Computed values

PbSe2 in I4/mcm | r²SCAN+rVV10 | unit-cell volume (Z = 4) 321.0 Å³ | volume per atom 26.75 Å³
LaAu5Sb2 in R3, rhombohedral | r2SCAN | unit cell volume (hexagonal axes, 24 atoms) 545.0 Å³ | volume per atom 22.71 Å³